Formula & Space group & Case & Functional & Remark & Result \\
\hline
D022 VAl3 & I4/mmm & - & DFT (r2SCAN) & - & bulk modulus 132 GPa \\
monoclinic Pt$_{2}$Se$_{3}$Te & C2/m & indium at the platinum position (next to 5 Se and 1 Te), substitution level 1/12 & MACE-MPA-0 (machine-learned potential) & doubtful: it includes the strain energy of another functional's geometry & substitution energy 0.0 eV \\